DFT results

1. monoclinic RbScCr2O8 in #12, electron carriers: HSE06 + SOC thermopower at 900 K for a doping level of 1e+18 cm⁻³ -743 uV/K, thermopower at 900 K for a doping level of 1e+19 cm⁻³ -545 uV/K, thermopower at 900 K for a doping level of 1e+20 cm⁻³ -349 uV/K, thermopower at 900 K for a doping level of 1e+21 cm⁻³ -170 uV/K
2. monoclinic MgAgZn4Al6 in #12: revTPSS (remark: doubtful: it includes the strain energy of another functional's geometry) mixing energy relative to MgZn2Al3 and AgZn2Al3 in the Cmmm structure -0.071 meV per atom
3. monoclinic CaGeSiO5 in #15, Fe dopant on a Ge site: r²SCAN with HSE06 band edges (remark: further charges may be stable) emission bandwidth at 300 K for electron capture by a center of charge 0 0.77 eV
4. cubic Ta3Sn in #223: PBEsol + SOC highest phonon energy ħω_max 25 meV
5. monoclinic BaPd2Sn2 in #11: DFT (r2SCAN) imaginary dielectric function ε_2 (interband only) at 3 eV 5.6, imaginary dielectric function ε_2 (interband only) at 5 eV 6.5
6. zircon-type yttrium orthovanadate, H interstitial: hybrid DFT (HSE06) zero-phonon line energy E_ZPL for capture of a hole by the defect with charge 0 3.16 eV, Franck–Condon relaxation energy on hole trapping by the 0 charge state 1.20 eV, ⟨ħω⟩ (h⁺ capture, initial q = 0) 83 meV, lower-bound Huang-Rhys factor for capture of a hole by the defect with charge 0 14.4, classical barrier height E_b for nonradiative h⁺ capture at q = 0 0.80 eV, photoluminescence peak energy for radiative recombination of a valence-band hole with the defect in charge state 0 1.96 eV
7. monoclinic K2CaZrSe4 in #10, temp. 300 K: r²SCAN+rVV10 median phonon mean free path for heat conduction 13 nm, median group velocity of heat-carrying phonons 2.0 km/s, median lifetime of heat-carrying phonons 6.5 ps
8. cubic YMgFe4 in #216: DFT (r2SCAN) net magnetization 1.13 T, spin polarisation at the Fermi level -49 %